{"compound": "kotulskite (PdTe)", "system": "chlorine incorporated on the tellurium sublattice, substituted fraction x = 1/24", "method": "DFT-r2SCAN", "lattice parameter a [Å]": 4.170, "c [Å]": 5.746, "average bond length at the dopant site (6 nearest neighbors) [Å]": 2.861, "lattice volume change on a per-atom basis [%]": -0.415}
{"compound": "layered perovskite La₂Ti₂O₇", "space_group": "P2₁", "system": "titanium self-interstitial", "method": "r2SCAN with HSE06 band edges", "remark": "further charges may be stable", "(+4/+3) transition level above the valence band [eV]": 3.59, "(+4/+3) transition level below the conduction band [eV]": 0.89, "(+3/+2) triple donor level above the valence band [eV]": 3.97}
{"compound": "Hf2ON2", "space_group": "P1", "method": "DFT-r2SCAN", "remark": "signs depend on the cell's orientation", "piezoelectric strain constant d11 [pC/N]": 1.0, "piezoelectric strain constant d12 [pC/N]": -0.6, "piezoelectric strain constant d13 [pC/N]": -0.2, "piezoelectric strain constant d14 [pC/N]": 0.2, "piezoelectric strain constant d15 [pC/N]": 0.1, "piezoelectric strain constant d16 [pC/N]": 0.7}
{"compound": "Ba2Sn", "space_group": "Pnma", "system": "Ba vacancy, site 4c at 0.02 0.25 0.18", "method": "r2SCAN with HSE06 band edges", "acceptor ionization energy (0/-1) [eV]": 0.01, "(0/-1) acceptor level below the conduction band [eV]": 0.36, "(-1/-2) double acceptor level above the valence band [eV]": 0.03, "(-1/-2) double acceptor level below the conduction band [eV]": 0.34}
{"compound": "trigonal RhPt₄Cu₇", "space_group": "P-3m1", "method": "DFT-r2SCAN", "spin polarization P at the Fermi energy [%]": -19}
{"compound": "Sr3La4C14", "space_group": "Immm", "system": "(510) surface", "method": "DFT-r2SCAN", "surface energy per unit area [J m⁻²]": 0.7}
{"compound": "film of GeTe(11-20) [R3m] on As₂Se₃(010) [P2₁/c]", "method": "r2SCAN+rVV10", "W_sep [J m⁻²]": 0.37, "shortest interfacial contact distance [Å]": 3.26, "potential step due to the interface dipole [eV]": 0.22}
{"compound": "tetragonal Co₉Ge₄B₂", "space_group": "I-42m", "method": "DFT-r2SCAN", "magnetic moment per atom [μB/atom]": 0.5}